First-principles data

With MS-PBEl, we obtain for Al$_3$FeRu$_4$ (space group P4/mmm) (-2.25% uniaxial strain along [001]) a net spin moment of 0.00 μ_B/atom. Calculations on Rb3W2Cl9 (space group P63/mmc) with r2SCAN+U+rVV10 yield a number of electrons in occupied 4p states per Rb atom of 6.0, a band center ε_4p − E$_{VBM}$ of occupied Rb states of -9.79 eV, a number of electrons in occupied 5d states per W atom of 4.5, a band center ε_5d − E$_{VBM}$ of occupied W states of -2.79 eV, a number of electrons in occupied 3p states per Cl atom of 5.5 and a band center ε_3p − E$_{VBM}$ of occupied Cl states of -2.83 eV.